Simulation summary

cubic SrNiO₃ (space group #221) was studied in LAK (remark: doubtful), where its total spin moment equals 0.91 μB/formula unit.